Calculated properties

Task: estimate the vdW-DF result for GeGa4Te7 (P-3m1, #164).
Answer: volume of the unit cell (12 atoms) 370.1 Å³

Q: What does HISS give for Y2BaO3 (C2/m, #12)?
A: The conventional cell volume is 189.6 Å³, the number of atoms in the cell is 12 and the volume per atom is 15.80 Å³.